First-principles data

Formula & Symmetry & Theory & Result \\
\hline
Ti$_{2}$TcO$_{6}$ & P4$_{2}$/mnm & r2SCAN+U & conventional cell volume 192.2 Å³; number of formula units Z 2 \\
L12 trinickel silicide & - & PET-OMat-S (machine-learned potential) & unit cell volume (Z = 1) 42.87 Å³ \\
zinc-blende AlP & F-43m & GFN1-xTB (tight binding) & cell volume 172.0 Å³; number of formula units Z 4 \\
ScIrSeS$_{2}$ & Pnma & HSE06+D3 & cell volume 347.8 Å³; number of atoms in the cell 20 \\
TaPt$_{2}$SeS$_{4}$Te & Cm & rev-vdW-DF2 & volume of the conventional unit cell 375.4 Å³; number of atoms in the cell 18 \\
CaSn$_{2}$ & Cmcm & HSE06 & unit-cell volume 331.1 Å³; number of formula units Z 4 \\
hexagonal tripotassium bismuthide & P6$_{3}$/mmc & LDA & unit cell volume 324.6 Å³; number of atoms in the cell 8 \\
CaHg$_{2}$Sb$_{2}$ & I4/mmm & PBE+D3(BJ) & unit cell volume (Z = 2) 286.1 Å³ \\
LaAu$_{2}$ZnCd & F222 & r2SCAN+D3(BJ)-ATM & unit cell volume 438.7 Å³; number of atoms in the cell 20; volume per atom 21.93 Å³ \\
HfVO$_{4}$ & Pmn2$_{1}$ & MACE-MPA-0 (machine-learned potential) & unit cell volume 156.3 Å³; number of formula units Z 2 \\
Sc$_{17}$Ru$_{9}$Hg$_{9}$ & Cm & MS2 & unit-cell volume (Z = 2) 1326 Å³ \\
TaMoS$_{2}$Se$_{2}$ & P$\bar{6}$m2 & rev-vdW-DF2 & volume of the unit cell 120.0 Å³; number of formula units Z 1; volume per atom 20.00 Å³ \\
HfZrMo$_{4}$N$_{6}$ & R3 & PBE & unit cell volume (hexagonal axes) 386.9 Å³; number of atoms in the cell 36 \\
Sn$_{2}$SeTe & Pmn2$_{1}$ & rev-vdW-DF2 & unit cell volume (8 atoms) 238.1 Å³ \\
Sn$_{5}$Ge$_{4}$ & P$\bar{3}$ & r2SCAN & volume of the conventional unit cell (54 atoms) 1605 Å³ \\
Hg2Zn2SeTe3 & P-4m2 & vdW-DF & unit cell volume 269.1 Å³; number of formula units Z 1 \\
RbNaBr$_{2}$ & P4/nmm & r2SCAN & unit cell volume 293.0 Å³; number of formula units Z 2; volume per atom 36.62 Å³ \\
TeSe$_{2}$ & R$\bar{3}$m & rev-vdW-DF2 & volume of the unit cell (hexagonal axes, 9 atoms) 253.0 Å³ \\
Na$_{3}$TaSe$_{4}$ & I$\bar{4}$2m & MS-PBEl & cell volume V 533.3 Å³; number of formula units Z 2; volume per atom 33.33 Å³ \\
Ag$_{2}$AuVS$_{4}$ & I$\bar{4}$2m & PBEsol & conventional cell volume (16 atoms) 336.6 Å³ \\
LaCrSbO$_{6}$ & Cc & r2SCANh & cell volume (Z = 4) 475.9 Å³ \\
Tl$_{2}$SrSiO$_{4}$ & Pmn2$_{1}$ & r2SCAN+rVV10 & conventional cell volume 301.8 Å³; number of formula units Z 2 \\
YScNi$_{2}$Ga$_{10}$ & Pmmm & LDA & unit-cell volume 221.4 Å³; number of atoms in the cell 14 \\
TiS2 & Pnma & PBE & unit cell volume 215.4 Å³; number of formula units Z 4; volume per atom 17.95 Å³ \\
wurtzite germanium carbide & P6$_{3}$mc & PBEsol & unit cell volume 47.46 Å³; number of formula units Z 2 \\
Ba$_{2}$YAsO$_{6}$ & Fm$\bar{3}$m & r2SCAN & unit cell volume (40 atoms) 550.8 Å³ \\
NaCl-type copper monoxide & - & r2SCAN+rVV10 & unit cell volume (Z = 4) 72.93 Å³ \\
Cd$_{4}$AsSe$_{2}$I & Fmm2 & MACE-MPA-0+D3(BJ) (machine-learned potential) & unit cell volume (Z = 4) 996.2 Å³ \\
La$_{2}$GaTe & P4/mmm & r2SCAN & unit cell volume (Z = 1) 131.7 Å³ \\
Fr$_{2}$VOF$_{5}$ & I4mm & PET-MAD-S 1.6 (machine-learned potential) & cell volume 367.6 Å³; number of atoms in the cell 18; volume per atom 20.42 Å³ \\
La2NiPtGa4Al8 & I4/mmm & PBEsol & conventional cell volume 580.2 Å³; number of formula units Z 2 \\
Ca$_{3}$MgPSbI$_{2}$ & Pm & PET-MAD-S 1.6+D3(BJ) (machine-learned potential) & volume of the conventional unit cell (Z = 1) 245.1 Å³ \\